Crystal & Space group & Case & Method & Remark & Result \\
\hline
Sr4Se3S & R-3m & F on S's site, in the growth that favours it most & r2SCAN+rVV10 with HSE06 band edges & further charges may be stable & E$_{f}$(q = +1, E$_{F}$ = E$_{VBM}$) -1.69 eV; E$_{f}$(q = -1, E$_{F}$ = E$_{VBM}$) 4.50 eV \\
Ba3Sb4 & Fdd2 & (130) surface, ending in half a plane of Sb over half a plane of Sb, 2.5 Ba (out of 3 Ba) and Sb, from the bulk band edges & r2SCAN+rVV10 & - & surface IP 3.43 eV \\